[r2SCAN] BiInO2S (space group P4mm), at the lattice parameters of BiGaO2S: average nearest-neighbor distance ⟨d_NN⟩ = 2.176 Å, average distance from the In site to its 5 nearest neighbors = 2.132 Å
[r2SCAN] La3Cu2Cd4 (space group C2/m), on the lattice of La3Cu2Zn4: average nearest-neighbor distance ⟨d_NN⟩ = 2.742 Å, average distance from the Cd site to its 3 nearest neighbors = 2.668 Å
[r2SCAN] (001) intermetallic Ba3Ag2Sn2 surface (space group C2/m), t_film = 7.8 Å: average nearest-neighbor distance ⟨d_NN⟩ = 3.023 Å, separation of the film's two opposite outermost atomic planes = 5.908 Å, shortest interatomic distance = 2.684 Å
[r2SCAN] (11-20) intermetallic BaRhCu2 surface (space group R3m), t_film = 4.3 Å: average nearest-neighbor distance ⟨d_NN⟩ = 2.510 Å, separation of the film's two opposite outermost atomic planes = 2.482 Å, shortest interatomic distance = 2.406 Å
[r2SCAN] intermetallic SrZn (space group Cmcm), at the lattice parameters of SrAl: average nearest-neighbor distance ⟨d_NN⟩ = 2.970 Å, average distance from the Zn site to its 2 nearest neighbors = 2.572 Å
[PBEsol] intermetallic AgBi2 (space group P-3m1), at the lattice parameters of HgBi2: average nearest-neighbor distance ⟨d_NN⟩ = 2.920 Å, average distance from the Ag site to its 6 nearest neighbors = 2.920 Å
[r2SCAN] La2Hg6SiGe (space group Amm2), on the lattice of La2Zn6SiGe: average nearest-neighbor distance ⟨d_NN⟩ = 2.564 Å, average distance from the Hg site to its first coordination shell = 2.600 Å
[r2SCAN] barium indium gallium oxide (Ba2InGaO5) (space group Cm), (001) plane strained biaxially by +1%, remaining dimensions unchanged: average nearest-neighbor distance ⟨d_NN⟩ = 2.108 Å, shortest Ga–neighbor distance in the first coordination shell = 1.834 Å, distance from gallium to the furthest atom in its first coordination sphere = 2.154 Å
[r2SCAN] Ag3Au2Zn (space group P4/mmm), on the lattice of Mg3Au2Zn: average nearest-neighbor distance ⟨d_NN⟩ = 2.812 Å, average distance from the Ag site to its 14 nearest neighbors = 3.019 Å
[PBEsol] cesium molybdenum sulfide (Cs4MoS4) (space group P-43m), at the lattice parameters of Rb4MoS4: average nearest-neighbor distance ⟨d_NN⟩ = 2.781 Å, average distance from the Cs site to its 7 nearest neighbors = 3.425 Å
[HSE06] chalcopyrite silver thiogallate, (110) plane strained biaxially by +3%, remaining dimensions unchanged: average nearest-neighbor distance ⟨d_NN⟩ = 2.394 Å, shortest Ag–neighbor distance in the first coordination shell = 2.612 Å, distance from silver to the furthest atom in its first coordination sphere = 2.656 Å
[r2SCAN] Ba2CaGeTe4 (space group P2/m), on the lattice of Ba2CaSnTe4: average nearest-neighbor distance ⟨d_NN⟩ = 3.284 Å, average distance from the Ge site to its 6 nearest neighbors = 3.197 Å
[r2SCAN] W2Co (space group I4/mcm), (101) surface, 7.4 Å film: average nearest-neighbor distance ⟨d_NN⟩ = 2.449 Å, separation of the film's two opposite outermost atomic planes = 5.750 Å, shortest interatomic distance = 2.372 Å
[r2SCAN] (001) intermetallic Nb11W surface (space group Immm), t_film = 14.7 Å: average nearest-neighbor distance ⟨d_NN⟩ = 2.765 Å, separation of the film's two opposite outermost atomic planes = 12.87 Å, shortest interatomic distance = 2.679 Å
[r2SCAN] vanadium chromium carbide (VCrC) (space group P3m1) (remark: doubtful: the cells may be in different spin or electronic states, so their differences needn't come from the stated change): average nearest-neighbor distance ⟨d_NN⟩ = 1.971 Å
[r2SCAN] In2GaBP4 (space group Pmm2), on the lattice of In2GaBAs4: average nearest-neighbor distance ⟨d_NN⟩ = 2.313 Å, average distance from the P site to its first coordination shell = 2.342 Å